Simulation summary

Within r2SCAN with HSE06 band edges, a La-for-Sr substitution (La_Sr) in SrBiO₂Br (space group #63) (remark: further charges may be stable) is found to have an emission FWHM at 300 K for hole capture in charge state 0 of 0.66 eV.
An In-on-La antisite defect (In_La) in orthorhombic LaInO₃ was studied in r2SCAN with HSE06 band edges, where its emission FWHM at 300 K for hole capture in charge state -2 equals 0.60 eV.
Within r2SCAN with HSE06 band edges, a missing O atom (v_O) in BaPr₂Sc₂O₇ (space group #136) (8j site at (0.31, 0.31, 0.29)) (remark: further charges may be stable) is found to have an emission FWHM at 300 K for hole capture in charge state +1 of 0.56 eV.
A Li-for-Mg substitution (Li_Mg) in MgGeN₂ (space group #8) (crystallographic site 2a located at 0.25, 0, 0.75) was studied in r2SCAN with HSE06 band edges (remark: further charges may be stable), where its photoluminescence linewidth at 300 K for recombination of a conduction-band electron with the defect in charge state 0 equals 0.50 eV.
A Zr-on-Ge antisite defect (Zr_Ge) in K₂ZrGe₂O₇ (space group #15) was studied in r2SCAN with HSE06 band edges, where its photoluminescence linewidth at 300 K for recombination of a conduction-band electron with the defect in charge state +1 equals 0.73 eV.
A missing O atom (v_O) in SrCa₂O₃ (space group #164) (crystallographic site 1b, atomic coordinates (0, 0, 0.5)) was studied in r2SCAN with HSE06 band edges (remark: further charges may be stable), where its photoluminescence linewidth at 300 K for recombination of a conduction-band electron with the defect in charge state +2 equals 0.56 eV.
A Nb-for-Zr substitution (Nb_Zr) in ordered Hf₀.₂₅Zr₀.₇₅O₂ (space group #121) (Wyck. 4d, x/a = 0, y/b = 0.5, z/c = 0.25) was studied in r2SCAN with HSE06 band edges, where its emission FWHM at 300 K for hole capture in charge state 0 equals 0.64 eV.
Within r2SCAN+rVV10 with HSE06 band edges, a F-for-Se substitution (F_Se) in 3R-WSe₂ (space group #160) (crystallographic site 3a located at 0, 0, 0.25) is found to have an emission FWHM at 300 K for hole capture in charge state 0 of 0.36 eV.
Within r2SCAN with HSE06 band edges, an Al-for-Sn substitution (Al_Sn) in TiSn₉O₂₀ (space group #12) (Wyckoff 2c, x = 0, y = 0, z = 0.5) (remark: further charges may be stable) is found to have a photoluminescence linewidth at 300 K for recombination of a conduction-band electron with the defect in charge state 0 of 0.71 eV.
Within r2SCAN with HSE06 band edges, a Fe-for-Be substitution (Fe_Be) in orthorhombic BeSiN₂ (space group #33) is found to have a photoluminescence linewidth at 300 K for recombination of a conduction-band electron with the defect in charge state +1 of 0.59 eV.
A missing Sr atom (v_Sr) in Sr₂ZnO₃ (space group #62) (Wyckoff 4c, x = 0.22, y = 0.25, z = 0.95) was studied in r2SCAN with HSE06 band edges, where its photoluminescence linewidth at 300 K for recombination of a conduction-band electron with the defect in charge state -1 equals 0.57 eV.